tetragonal GaPt6Sc (No. 123) was studied in r2SCAN meta-GGA, where its first-neighbor distance r(Pt–Ga) equals 2.76 Å, its shortest Pt–Pt distance equals 2.76 Å and its first-neighbor distance r(Sc–Pt) equals 2.80 Å. Within r2SCAN+rVV10, monoclinic HgAg2CeCl8 (No. 10) is found to have a first-neighbor distance r(Hg–Cl) of 2.44 Å, a first-neighbor distance r(Ce–Cl) of 2.60 Å and a first-neighbor distance r(Ag–Cl) of 2.69 Å. Within r2SCAN+rVV10, CsKCdI4 (P21/m) is found to have a first-neighbor distance r(Cd–I) of 2.77 Å, a first-neighbor distance r(K–I) of 3.48 Å and a first-neighbor distance r(Cs–I) of 3.73 Å. rhombohedral PaBi3Cs3Se8 (No. 166) was studied in r2SCAN+rVV10, where its first-neighbor distance r(Pa–Se) equals 2.88 Å, its first-neighbor distance r(Bi–Se) equals 2.95 Å and its first-neighbor distance r(Cs–Se) equals 3.58 Å.